DFT results

According to r2SCAN, Sr2MnReN4 (Pmmn) has a density of electronic states at ε$_{F}$ of 0.22 per eV per atom.
At the r2SCAN level, Sc$_{3}$CuGa$_{2}$ (No. 123) shows a density of electronic states at ε$_{F}$ of 0.52 per eV per atom.
At the r2SCAN level, HfTi4Nb (P21/m) shows a density of electronic states at ε$_{F}$ of 1.23 per eV per atom.
At the r2SCAN level, PuScSn6 (P4/mmm) shows a density of electronic states at ε$_{F}$ of 0.66 per eV per atom.
According to r2SCAN, Mn4CoRu3 (P4/mmm) has a density of electronic states at ε$_{F}$ of 0.63 per eV per atom.
According to r2SCAN, Sr$_{2}$Pt$_{3}$Al$_{8}$ (No. 137) has a density of electronic states at ε$_{F}$ of 0.24 per eV per atom.
At the r2SCAN level, BaNiCuGa (R3m) shows a density of electronic states at ε$_{F}$ of 0.71 per eV per atom.
According to r2SCAN+rVV10, CsAuAmSe$_{3}$ (No. 63) has a density of electronic states at ε$_{F}$ of 0.39 per eV per atom.